First-principles data

According to r2SCAN, for the best-conducting or the mean polarisation, Ca$_3$Sc$_4$O$_8$ in Cmcm has an energy of the lowest plasmon for the best-conducting or the mean polarisation of 2.16 eV.
According to r2SCAN+rVV10, for the best-conducting or the mean polarisation, LaMnTe$_4$ in P4/nmm has an energy of the lowest plasmon for the best-conducting or the mean polarisation of 2.06 eV.
At the r2SCAN+rVV10, for the best-conducting or the mean polarisation level, GST415 in Immm (remark: above a zero of ε1 at 0.79 eV that is too damped to count) shows an energy of the lowest plasmon for the best-conducting or the mean polarisation of 5.73 eV.
At the r2SCAN, for the best-conducting or the mean polarisation level, pentamagnesium digallide in Ibam (wavelength: 633, thickness: 10) (remark: above a zero of ε1 at 0.98 eV that is too damped to count) shows an energy of the lowest plasmon for the best-conducting or the mean polarisation of 12.59 eV.
At the r2SCAN, for the best-conducting or the mean polarisation level, Ti$_3$IrO in Cmcm (remark: above a zero of ε1 at 0.74 eV that is too damped to count) shows an energy of the lowest plasmon for the best-conducting or the mean polarisation of 9.07 eV.
At the r2SCAN, for the best-conducting or the mean polarisation level, Ta$_2$NbMoTe$_8$ in Pm (remark: above a zero of ε1 at 1.33 eV that is too damped to count) shows an energy of the lowest plasmon for the best-conducting or the mean polarisation of 18.81 eV.
At the r2SCAN, for the best-conducting or the mean polarisation level, Fe$_8$Al$_3$ in R$\bar{3}$m (wavelength: 633, thickness: 10) (remark: above a zero of ε1 at 5.36 eV that is too damped to count) shows an energy of the lowest plasmon for the best-conducting or the mean polarisation of 17.11 eV.
According to r2SCAN, for the best-conducting or the mean polarisation, MnNi$_4$Zn$_3$ in R$\bar{3}$m (remark: above a zero of ε1 at 3.53 eV that is too damped to count) has an energy of the lowest plasmon for the best-conducting or the mean polarisation of 14.38 eV.